DFT results

r2SCAN meta-GGA gives MnP-type nickel monogermanide (at 300 K) a median mean free path of heat-carrying phonons of 17 nm, a median vg (heat carriers) of 2.7 km/s and a median relaxation time of heat-carrying phonons of 5.9 ps.